Calculated properties

With r²SCAN+rVV10, we obtain for C26H28CoN4O12 [P-1] a hydrostatic bulk modulus of 15.1 GPa.